DFT results

Mn13Co2 in C2/m was studied in MEAM (force field), where its unit cell volume (30 atoms) equals 365.7 Å³.